Computed values

ordered In0.5Ga0.5P (space group P3m1), +3.6% strain along [0001], no Poisson relaxation; GW (G₀W₀@PBE); theoretical direct band gap 1.087 eV [experiment: unstrained In0.5Ga0.5P (alloy, F-43m): band gap = 1.92 eV (298 K, totally disordered alloy, near 1:1 Ga:In)]
B1 SrO, (001) facet, 10.4 Å thick; DFT-HSE06; theoretical direct band gap 3.369 eV [experiment: bulk SrO (NaCl structure, Fm-3m): smallest direct gap = 5.79 eV (2 K, at X)]